At the GGA-PBEsol level, trigonal Hg3ZnSeSTe2 [P3m1, #156] (2 + 2 superlattice) shows a formation energy per atom of -0.22 eV atom⁻¹. According to r²SCAN+rVV10, a-Te0.4Se0.38Sb0.22 (remark: a learned potential made the glass) has a mass density ρ_m of 5.47 g cm⁻³. According to r²SCAN+rVV10, trigonal calcium bismuthide [P-3m1, #164] (at 600 K) has a phonon frequency at 50% of cumulative κ_lat (grain size 100 nm) of 33 cm⁻¹ and a phonon frequency at 90% of cumulative κ_lat (grain size 100 nm) of 113 cm⁻¹. According to r²SCAN, orthorhombic LaPtCuIn5 [Imm2, #44] has a nearest-neighbour Cu–In distance of 2.60 Å, a nearest-neighbour Pt–In distance of 2.67 Å and a nearest-neighbour La–Pt distance of 3.31 Å. At the r²SCAN level, tetragonal CaY2Zn3 [P4/mmm, #123] shows a wavelength at the reflectance minimum of 530 nm and a R_min at the reflectivity dip of 45 %. At the DFT-LDA level, monoclinic As2SO2 [C2, #5] shows an average electron effective mass of 0.80 m₀. According to r²SCAN+rVV10, monoclinic C12H10N2O4SZn [C2/c, #15] has a calculated E_g of 2.51 eV. According to HSE, hexagonal MgHf5 [P-62m, #189] has a density of electronic states g(E) within roughly 0.2 eV on either side of the Fermi level of 0.524 states/eV per atom. According to r²SCAN, U4C2N [R-3m] has a bare conduction-electron plasma energy E_p of 3.00 eV, a minimum unscreened plasma energy over polarizations of 2.46 eV, a lowest plasmon energy ħω_pl of 16.44 eV, an opaque-surface solar absorptance α_sol of 50 %, a daylight transmittance of a 10 nm film of 25 % and a hyperbolic bandwidth of 0.00 eV. At the r²SCAN+rVV10 level, monoclinic WTeO5 [P21, #4] shows a total magnetic moment per atom of 0.00 μ_B/atom. According to vdW-DF-cx, a cubic PtCuAl(110) slab [F-43m, #216] (4.1 Å film) has a density of electronic states g(E) within roughly 0.2 eV on either side of the Fermi level of 0.390 states/eV per atom. At the r²SCAN level, monoclinic K2BaPbF8 [P2/m, #10] shows an energy above hull (E_hull) of 51 meV/atom, a cohesive energy per atom of 4.10 eV atom⁻¹, a crystallographic density D_x of 4.50 g cm⁻³ and a formation energy E_f calculated with spin–orbit coupling (SOC) of -2.943 eV atom⁻¹. At the r²SCAN+rVV10 level, monoclinic Cs2CeAcS4 [P2/m, #10] shows a total magnetic moment per atom of 0.12 μ_B/atom. At the r²SCAN+U level, monoclinic calcium manganese pyrophosphate [P21/c, #14] shows an occupation n_3d per Mn atom of 5.2, a normalized first moment of the occupied Mn 3d projected density of states about the VBM of -2.16 eV, an occupation n_3p per P atom of 1.1, a normalized first moment of the occupied P 3p projected density of states about the VBM of -6.37 eV, an occupation n_2p per O atom of 5.1 and a normalized first moment of the occupied O 2p projected density of states about the VBM of -4.01 eV. According to r²SCAN+U, CrF3 [Pnma] has a bulk modulus B of 45 GPa. As measured, CrF3 (R-3c) has a bulk modulus of 29.2 GPa. According to r²SCAN, rhombohedral CoNi2AuAl4 [R-3m, #166] has a g(E_F) of 0.26 per eV per atom. At the r²SCAN+rVV10 level, La2YAs2 [P4/mbm] (remark: metallic, and in good metals electrons carry most of the heat) shows a bulk modulus divided by modulus of rigidity of 1.79, a longitudinal acoustic velocity of 4.39 km s⁻¹, a transverse sound velocity of 2.48 km s⁻¹, a Debye-averaged speed of sound of 2.76 km s⁻¹, a Θ_D of 273 K and a minimum lattice thermal conductivity of 0.58 W m-1 K-1. According to r²SCAN+rVV10, P-62m TaN(10-11) on Pm-3m LaSn3(100) has an ideal work of separation (W_sep) of 2.10 J/m^2, a shortest interatomic distance across the interface of 2.36 Å and a work function of the film minus that of the substrate of 0.679 eV. According to r²SCAN, rhombohedral Bi2CdHfO6 [R3, #146] has an average electron effective mass of 0.84 m₀. According to optPBE-vdW, tetragonal NaZn2AlTe4 [I-42m, #121] has a lowest q = 0 optical phonon frequency ν_opt (minus sign if imaginary) of 38.42 cm⁻¹. According to r²SCAN, tetragonal Ti4Rh5Pt4 [I4/m, #87] has an electronic density of states N(E_F) with SO coupling of 0.65 per eV per atom and a cohesive energy E_c including the spin-orbit interaction of 5.87 eV atom⁻¹. According to r²SCAN, an orthorhombic Tl2Cu2SnS4(010) slab [Ibam, #72] has a surface energy γ of 0.24 J/m^2. According to r²SCAN, monoclinic C4H2OS4 [P21/c, #14] has a r2SCAN gap without SOC of 2.55 eV. At the GGA-PBEsol level, tetragonal Mg4RhCd [P4/mmm, #123] shows a lowest q = 0 optical phonon frequency ν_opt (minus sign if imaginary) of 64.20 cm⁻¹. At the r²SCAN+rVV10 level, SrCu2F8 [C2/m] shows an energy above hull (E_hull) of 108 meV/atom, a cohesive energy per atom of 3.87 eV atom⁻¹ and a crystallographic density D_x of 4.04 g cm⁻³. According to EAM (force field), trigonal Ta2Mo [P-3m1, #164] has a lowest q = 0 optical phonon frequency ν_opt (minus sign if imaginary) of 98.31 cm⁻¹. According to derived from Eliashberg theory (on r²SCAN's linear response, with PBEsol's spin-orbit correction), orthorhombic Hf2AlGe3 [Amm2, #38] has a pair-breaking current density in the absence of defects of 0.00 MA/cm². According to PET-MAD-S 1.6 (machine-learned potential), rhombohedral Al2AsSb [R3m, #160] has a formation energy per atom of -0.40 eV atom⁻¹. At the r²SCAN level, monoclinic RbNdW2O8 [C2/c, #15] (at 300 K) shows a phonon frequency at 50% of cumulative κ_lat (grain size 100 nm) of 59 cm⁻¹ and a phonon frequency at 90% of cumulative κ_lat (grain size 100 nm) of 332 cm⁻¹. According to r²SCAN+rVV10, tetragonal BaPdPtSb2 [I4/mmm, #139] has an average volume of barium atoms by Bader partitioning of 25.6 Å3, an average volume of palladium atoms by Bader partitioning of 22.9 Å3, an average volume of platinum atoms by Bader partitioning of 25.3 Å3 and an average volume of antimony atoms by Bader partitioning of 23.9 Å3. At the r²SCAN with HSE06 band edges level, amorphous Al2O3 covered by crystalline RuTi, with 2 interfacial O atoms per nm² (remark: a learned potential made the glass; doubtful) shows an E_F − E_v at the interface of 4.209 eV. According to r²SCAN, a monoclinic Ti4N3(201) slab [C2/m, #12] has a work function Φ of 3.35 eV.